Ir2GeSi [P21] | DFT (PBE) | unit-cell volume 114.0 Å³ | number of atoms in the cell 8
Al2CuFeIr2Ti2 [#115] | r2SCAN meta-GGA | unit-cell volume 109.5 Å³ | number of atoms in the cell 8
AlIn2N3 [#164] | PET-OMat-S+D3(BJ) (machine-learned potential) | unit-cell volume 67.23 Å³ | number of formula units Z 1 | volume per atom 11.21 Å³
siderite (CFeO3) [#167] | DFT (PBE) | unit-cell volume (hexagonal axes, 30 atoms) 298.2 Å³
Se6Sn2Ti [#12] | r2SCAN+D3(BJ) | unit-cell volume (18 atoms) 452.2 Å³
Li2Rb2S4Zr [#5] | MACE-MPA-0 (machine-learned potential) | unit-cell volume (36 atoms) 1019 Å³ | volume per atom 28.29 Å³
NTaW [#129] | SCAN+rVV10 | unit-cell volume 73.53 Å³ | number of atoms in the cell 6
In2ZnSnN4 [Pm] | r2SCAN meta-GGA | unit-cell volume 116.7 Å³ | number of formula units Z 1
BrCaI2K [#1] | HSE06 hybrid DFT | unit-cell volume (Z = 2) 431.3 Å³ | volume per atom 43.13 Å³
BiTbTe [#129] | r2SCAN+rVV10 | unit-cell volume 177.6 Å³ | number of atoms in the cell 6
CoMn2V [#225] | DFT (PBEsol) (remark: doubtful) | unit-cell volume (Z = 4) 180.9 Å³ | volume per atom 11.31 Å³
CdCu8 [#139] | r2SCAN meta-GGA | unit-cell volume (Z = 2) 222.7 Å³
scheelite-type MoO4Sr [#88] | rVV10 | unit-cell volume 356.2 Å³ | number of formula units Z 4 | volume per atom 14.84 Å³
Cs3NiO4 [I-42m] | r2SCAN+U | unit-cell volume (Z = 2) 384.6 Å³
Os2V [#62] | r2SCAN meta-GGA | unit-cell volume (Z = 4) 166.1 Å³
KTP-type O5PRbTi | r2SCAN+D3 | unit-cell volume 883.8 Å³ | number of formula units Z 8
MoSe2Te2W [#12] | rev-vdW-DF2 | unit-cell volume (24 atoms) 550.1 Å³ | volume per atom 22.92 Å³
Ba2O6RuTa [#123] | optB88-vdW | unit-cell volume 136.6 Å³ | number of formula units Z 1
Lu2O7Si2 [#12] | r2SCAN meta-GGA | unit-cell volume (Z = 2) 275.8 Å³
FeMo4S8 [#156] | DFT (PBEsol) | unit-cell volume (Z = 1) 218.0 Å³
boehmite (AlHO2) [#36] | r2SCAN+rVV10 | unit-cell volume (Z = 4) 126.7 Å³
Au5Ti [#65] | r2SCAN meta-GGA | unit-cell volume (12 atoms) 208.1 Å³
CrN5Ti4 [#139] | r2SCAN meta-GGA | unit-cell volume 187.4 Å³ | number of formula units Z 2 | volume per atom 9.370 Å³
TiCuAg [I4mm] | HSE12s | unit-cell volume (Z = 2) 94.42 Å³ | volume per atom 15.74 Å³
CaGa4Ni2Rh [#166] | r2SCAN meta-GGA | unit-cell volume (hexagonal axes, 24 atoms) 391.2 Å³
Al3C5Hf3 [#194] | r2SCAN meta-GGA | unit-cell volume 261.1 Å³ | number of atoms in the cell 22 | volume per atom 11.87 Å³
Al2Cu [#164] | EAM (force field) (remark: doubtful: it relaxed to a cell whose proportions differ from the given one's by over 8%) | unit-cell volume (Z = 1) 45.47 Å³ | volume per atom 15.16 Å³
CHfN2Zr2 [#12] | DFT (PBEsol) | unit-cell volume 287.3 Å³ | number of formula units Z 4
Ag3Cu7 [#123] | PET-OMAD-S (machine-learned potential) | unit-cell volume (Z = 1) 129.5 Å³ | volume per atom 12.95 Å³
Hf3Ti3Ge2Si [P-62m] | PET-OMat-S (machine-learned potential) | unit-cell volume (9 atoms) 159.0 Å³ | volume per atom 17.67 Å³
S2Sb4Se3Te [#6] | PBE+D3(BJ) | unit-cell volume 263.5 Å³ | number of formula units Z 1
Pb2TiZrO6 [P4/mmm] | MACE-MPA-0 (machine-learned potential) | unit-cell volume 137.8 Å³ | number of atoms in the cell 10 | volume per atom 13.78 Å³